First-principles data

PtAg$_5$ (Cmmm, No. 65) / PBEsol / unit cell volume (Z = 2): 195.4 Å³
MnAl2Te4 (I-4) / r2SCAN+rVV10 / cell volume (Z = 2): 440.3 Å³
defect chalcopyrite zinc aluminum selenide / PBE / volume of the unit cell (14 atoms): 348.0 Å³ / volume per atom: 24.86 Å³
GaSn2Ge2 (I-4) / r2SCAN+rVV10 / conventional cell volume (Z = 4): 435.8 Å³ / volume per atom: 21.79 Å³
GeBi$_2$Sb$_2$S$_7$ (P-3m1, No. 164) / LDA / unit cell volume: 272.7 Å³ / number of atoms in the cell: 12
La$_2$Pd$_4$CuSb$_3$ (P-4m2, No. 115) / r2SCAN / cell volume V: 216.8 Å³ / number of formula units Z: 1
CaRh$_3$Ga$_2$ (P6/mmm, No. 191) / PBEsol / unit-cell volume (6 atoms): 100.9 Å³
AgYSe$_2$ (R-3m, No. 166) / r2SCAN / volume of the conventional unit cell (hexagonal axes, 12 atoms): 289.9 Å³
GdTiO$_3$ (Pm-3m, No. 221) / MACE-MPA-0 (machine-learned potential) / unit cell volume: 60.08 Å³ / number of atoms in the cell: 5 / volume per atom: 12.02 Å³
HgZn$_4$Te$_3$S$_2$ (P1, No. 1) / PET-OMAD-S (machine-learned potential) / unit cell volume: 251.6 Å³ / number of formula units Z: 1 / volume per atom: 25.16 Å³
BaMgSe2 (R-3m) / MACE-MPA-0 (machine-learned potential) / unit-cell volume (hexagonal axes): 340.4 Å³ / number of formula units Z: 3 / volume per atom: 28.37 Å³
AlAu$_3$O$_6$ (P-1, No. 2) / MACE-MPA-0+D3(BJ) (machine-learned potential) / unit cell volume: 125.3 Å³ / number of formula units Z: 1
AlSeI (Pmn2$_1$, No. 31) / r2SCAN+rVV10 / unit cell volume: 187.6 Å³ / number of atoms in the cell: 6
Ba$_2$SH$_2$ (P-3m1, No. 164) / PBEsol / conventional cell volume (5 atoms): 123.8 Å³
AlBSF$_4$ (P2$_1$, No. 4) / r2SCAN+rVV10 / volume of the conventional unit cell (70 atoms): 957.6 Å³
Li$_2$AgSb (F-43m, No. 216) / r2SCAN / volume of the unit cell: 289.4 Å³ / number of atoms in the cell: 16
NaBa$_4$Sc$_2$B$_8$O$_{18}$ICl$_2$ (P4$_2$nm, No. 102) / r2SCAN / cell volume V (Z = 2): 1054 Å³
BiTe (bismuth monotelluride) (Fm-3m, No. 225) / PBEsol / unit cell volume (Z = 4): 260.6 Å³ / volume per atom: 32.57 Å³
TaCu$_3$ (Fm-3m, No. 225) / TM / volume of the conventional unit cell: 206.2 Å³ / number of formula units Z: 4
HfTi2Hg4 (I4mm) / r2SCAN / unit cell volume: 275.0 Å³ / number of formula units Z: 2
NaLiTi2H2F12 (P1) / r2SCAN / unit cell volume: 693.9 Å³ / number of formula units Z: 3
Ta$_3$VS$_{10}$ (Pm, No. 6) / PET-MAD-S 1.6 (machine-learned potential) (remark: doubtful: it relaxed to a cell whose proportions differ from the given one's by over 8%) / unit cell volume: 394.4 Å³ / number of atoms in the cell: 14 / volume per atom: 28.17 Å³
Nb$_3$WO$_8$ (C2/m, No. 12) / PBE / volume of the conventional unit cell (24 atoms): 283.8 Å³
ScZrP2 (Fd-3m) / MACE-MPA-0 (machine-learned potential) / unit cell volume (64 atoms): 1172 Å³
MnFe$_2$PtNi$_2$ (P4mm, No. 99) / PBEsol (remark: doubtful) / unit-cell volume: 71.63 Å³ / number of atoms in the cell: 6
Hg$_2$AgF$_3$ (P-3m1, No. 164) / SevenNet-0 (machine-learned potential) / cell volume (6 atoms): 96.17 Å³
TaTiNbMo$_5$ (Fmm2, No. 42) / r2SCAN / unit-cell volume: 516.5 Å³ / number of atoms in the cell: 32
AgAu$_4$InSn$_2$ (Pmm2, No. 25) / PBEsol / unit-cell volume: 157.2 Å³ / number of atoms in the cell: 8
Rb3P (P63/m) / r2SCAN / volume of the conventional unit cell: 381.1 Å³ / number of atoms in the cell: 8
CuCdVO4 (Cmcm) / r2SCAN+D3(BJ) / unit cell volume: 344.8 Å³ / number of formula units Z: 4
Zr6CoAs2 (P-62m) / r2SCAN / unit cell volume (9 atoms): 174.2 Å³
CuPt-ordered InGaAs$_2$ / HSE06 / volume of the conventional unit cell (hexagonal axes): 307.7 Å³ / number of formula units Z: 3